compound & space group & system & theory & remark & result \\
\hline
yttrium aluminum selenide (YAlSe₃) & Pm & - & r2SCAN+rVV10 & - & 50 K vibrational entropy 24.0 J/(mol K); 100 K vibrational entropy 64.5 J/(mol K); 200 K vibrational entropy 129.5 J/(mol K); 298 K vibrational entropy 174.0 J/(mol K); 600 K vibrational entropy 257.5 J/(mol K); 1000 K vibrational entropy 320.5 J/(mol K) \\
PrCr2Al20 & Fd-3m & - & r2SCAN & - & energy above hull (E_hull) 13 meV atom⁻¹; DOS at E_F 0.42 per eV per atom; Sommerfeld constant without mass enhancement 23.0 mJ/(mol K²); volumetric mass density 3.48 g/cm3; total magnetic moment without the 4f contribution 3.25 μB per formula unit \\
nickel aluminum gallium arsenide (Ni₁₀AlGaAs₂) & I4/mmm & - & PBEsol+DMFT & - & Sommerfeld coefficient γ 6.57 mJ/(mol K²) \\
glassy (La₂O₃)₀.₅₀₅(Ta₂O₅)₀.₂₅₇(Al₂O₃)₀.₁₄₃(HfO₂)₀.₀₉₅ & - & - & r2SCAN+rVV10 & a learned potential made the glass & vibrational entropy at room temperature 2.72 k_B per atom; ZPVE 63.3 meV atom⁻¹ \\
Y₁₁Mg₉Ni₄ intermetallic & Cmmm & - & r2SCAN & - & energy above hull (E_hull) 5 meV atom⁻¹; crystal binding energy relative to isolated atoms 3.51 eV/atom; DOS at E_F 0.92 per eV per atom; Sommerfeld constant without mass enhancement 51.8 mJ/(mol K²); volumetric mass density 4.04 g/cm3 \\
Ni₅SiAs & P4/mmm & -0.5% uniaxial strain along [001] & PBEsol+DMFT & - & Sommerfeld coefficient γ 12.838 mJ/(mol K²) \\
InTiZnGa intermetallic & Pmmm & - & PBEsol+DMFT & - & Sommerfeld coefficient γ 3.452 mJ/(mol K²) \\
LiPd₆Bi intermetallic & P4/mmm & - & r2SCAN & - & energy above hull (E_hull) 22 meV atom⁻¹; crystal binding energy relative to isolated atoms 3.81 eV/atom; DOS at E_F 0.61 per eV per atom; Sommerfeld constant without mass enhancement 11.44 mJ/(mol K²); volumetric mass density 11.2 g/cm3; SOC-corrected formation energy -0.223 eV/atom \\
scandium iridium silicide (Sc₃Ir₄Si₄) & Immm & - & r2SCAN & - & energy above hull (E_hull) 82 meV atom⁻¹; crystal binding energy relative to isolated atoms 6.46 eV/atom; DOS at E_F 0.36 per eV per atom; Sommerfeld constant without mass enhancement 9.3 mJ/(mol K²); volumetric mass density 9.80 g/cm3; SOC-corrected formation energy -1.062 eV/atom \\
KI₂Br₆ & C2/c & - & r2SCAN+rVV10 & - & energy above hull (E_hull) 70 meV atom⁻¹; crystal binding energy relative to isolated atoms 1.84 eV/atom; DOS at E_F 0.27 per eV per atom; Sommerfeld constant without mass enhancement 5.76 mJ/(mol K²); volumetric mass density 3.88 g/cm3; SOC-corrected formation energy -0.430 eV/atom \\
FePd₂Au intermetallic & P4/mmm & - & r2SCAN, harmonic, at constant volume & - & constant-volume heat capacity at 298 K (r2SCAN, harmonic approximation) 95.6 J/(mol K) \\
lanthanum cobalt lead silicide (La₂Co₂PbSi) & P4mm & - & PBEsol+DMFT & - & Sommerfeld coefficient γ 61.62 mJ/(mol K²) \\
IrNi₆ intermetallic & R3̄m & - & PBEsol+DMFT & - & Sommerfeld coefficient γ 98.63 mJ/(mol K²) \\
LaY₃Co intermetallic & C2/m & - & r2SCAN & - & energy above hull (E_hull) 14 meV atom⁻¹; crystal binding energy relative to isolated atoms 4.24 eV/atom; DOS at E_F 0.82 per eV per atom; Sommerfeld constant without mass enhancement 9.65 mJ/(mol K²); volumetric mass density 5.20 g/cm3 \\
glassy Hf₀.₈Y₀.₁₂Sr₀.₀₈O₁.₆₉₇N₀.₁₀₈ & - & - & r2SCAN+rVV10 & a learned potential made the glass & vibrational entropy at room temperature 2.55 k_B per atom; ZPVE 65.1 meV atom⁻¹ \\
strontium vanadium arsenide (SrV₂As₂) & I4/mmm & - & r2SCAN & - & energy above hull (E_hull) 21 meV atom⁻¹; crystal binding energy relative to isolated atoms 4.22 eV/atom; DOS at E_F 0.42 per eV per atom; Sommerfeld constant without mass enhancement 5.00 mJ/(mol K²); volumetric mass density 5.47 g/cm3 \\
HgAs₂Cl₆ & C2/c & - & r2SCAN+rVV10 & - & energy above hull (E_hull) 95 meV atom⁻¹; crystal binding energy relative to isolated atoms 2.38 eV/atom; DOS at E_F 0.20 per eV per atom; Sommerfeld constant without mass enhancement 4.32 mJ/(mol K²); volumetric mass density 3.65 g/cm3; SOC-corrected formation energy -0.737 eV/atom \\
Ag6MnF12 & R-3 & - & r2SCAN+U & - & C_V,m at 50 K 158 J/(mol K); C_V,m at 100 K 276 J/(mol K); C_V,m at 200 K 386 J/(mol K); C_V,m at 298 K 428 J/(mol K); C_V,m at 600 K 460 J/(mol K); C_V,m at 1000 K 469 J/(mol K) \\
TaPd₅Al₄ intermetallic & P4/mmm & - & r2SCAN & - & energy above hull (E_hull) 61 meV atom⁻¹; crystal binding energy relative to isolated atoms 5.04 eV/atom; DOS at E_F 0.41 per eV per atom; Sommerfeld constant without mass enhancement 9.7 mJ/(mol K²); volumetric mass density 9.37 g/cm3; SOC-corrected formation energy -0.752 eV/atom \\
YAgOTe & P4/nmm & - & r2SCAN & - & C_V,m at 50 K 37.2 J/(mol K); C_V,m at 100 K 62.8 J/(mol K); C_V,m at 200 K 83.2 J/(mol K); C_V,m at 298 K 90.8 J/(mol K); C_V,m at 600 K 97.2 J/(mol K); C_V,m at 1000 K 98.8 J/(mol K) \\
Y4Cr2TaSbO14 & C2/m & - & a learned potential, quasi-harmonic to first order, at constant pressure, on a structure that the potential relaxed and DFT didn't & - & constant-pressure heat capacity at room temperature from a machine-learning potential 420 J/(mol K) \\
silver tin selenide (Ag₅Sn₂Se₇) & C2 & - & r2SCAN+rVV10 & - & energy above hull (E_hull) 34 meV atom⁻¹; crystal binding energy relative to isolated atoms 3.20 eV/atom; DOS at E_F 0.43 per eV per atom; Sommerfeld constant without mass enhancement 14.1 mJ/(mol K²); volumetric mass density 5.86 g/cm3; SOC-corrected formation energy -0.224 eV/atom \\
cubic BaNbO₃ & - & - & r2SCAN & - & energy above hull (E_hull) 0.0 meV atom⁻¹; crystal binding energy relative to isolated atoms 6.51 eV/atom; DOS at E_F 0.25 per eV per atom; Sommerfeld constant without mass enhancement 2.95 mJ/(mol K²); volumetric mass density 6.70 g/cm3 \\
CaAsP & Pm & - & r2SCAN & - & 50 K vibrational entropy 8.1 J/(mol K); 100 K vibrational entropy 28.8 J/(mol K); 200 K vibrational entropy 66.6 J/(mol K); 298 K vibrational entropy 93.0 J/(mol K); 600 K vibrational entropy 143.1 J/(mol K); 1000 K vibrational entropy 180.9 J/(mol K) \\